First-principles data

| Crystal | Space group | Functional | Remark | Result |
|---|---|---|---|---|
| Pd4Au3Sb2 | C2/m, #12 | r2SCAN | - | theoretical band gap 0.00 eV |
| 1T-TaS2 contact to monolayer ZrS2 | - | r²SCAN+rVV10 | - | unrelaxed work of separation 0.259 J/m²; spacing 3.23 Å; work function of the contact 5.19 eV; change of vacuum level on adding the sheet 0.185 eV |
| Hf3VS8 | P2/m, #10 | r2SCAN | - | density of states within about 0.4 eV of the Fermi level 0.239 states/eV per atom; spin polarisation near the Fermi level 73.85 %; largest spin moment on one atom 1.229 μB |
| DyNiZn | P-62m | r2SCAN | - | plasma frequency 3.84 eV; rms Fermi velocity 3.68 ×10⁵ m/s; resistivity times mean free path 13.5 ×10⁻¹⁶ Ω m²; lowest plasma frequency 3.25 eV; highest plasma frequency 4.81 eV; resistivity times mean free path along best axis 8.65 ×10⁻¹⁶ Ω m² |
| Ba3Cd2Sb4 | C2/m, #12 | HSE06 + SOC | - | undoped Seebeck coefficient (best conducting, 300 K) -46 μV/K; undoped Seebeck coefficient (best conducting, 600 K) -67 μV/K; undoped Seebeck coefficient (best conducting, 900 K) -79 μV/K; undoped Seebeck coefficient (second, 300 K) -2 μV/K; undoped Seebeck coefficient (second, 600 K) 41 μV/K; undoped Seebeck coefficient (second, 900 K) 58 μV/K |
| C5H8IN3 | P21/c, #14 | r²SCAN+rVV10 | - | energy above hull 190 meV/atom; cohesive energy 4.40 eV/atom; density 2.09 g/cm³; formation energy with spin-orbit coupling -0.104 eV/atom |
| Ba2NpHfO6 | C2/m, #12 | HSE06 | - | theoretical least direct gap 3.74 eV |
| Cu5Mn2(PO4)4(OH)2 | P-1, #2 | r²SCAN+U | - | bulk over shear modulus 2.31; longitudinal sound speed 6.34 km/s; transverse sound speed 3.32 km/s; mean sound speed 3.71 km/s; Debye temperature 504 K; minimum lattice thermal conductivity 1.5 W/(m K) |
| RbAuO2 | Cmcm, #63 | r²SCAN + SOC | - | valence spin splitting 0.00 meV; valence spin splitting coefficient α 0.00 eV Å; conduction spin splitting 0.00 meV; conduction spin splitting coefficient α 0.00 eV Å |
| InGa2BSb4 | P-4m2, #115 | MACE-MPA-0 (machine-learned potential) | - | volume 27.9 Å³ per atom |
| HfNb2Ga4 | I4/mmm, #139 | r2SCAN | - | quadrupole coupling size (Nb) 71.7 MHz; highest NQR line (Nb) 11.9 MHz; field gradient Vzz (Ga) -8.43 ×10²¹ V/m²; field gradient's asymmetry (Ga) 0.28; quadrupole coupling size (Ga) 34.9 MHz; highest NQR line (Ga) 17.7 MHz |
| glassy Si25.5B9.6Ca4.8O40.3N19.9 | - | r²SCAN with HSE06's shift | a learned potential made the glass | theoretical Tauc gap 5.320 eV; refractive index at 633 nm 1.658 |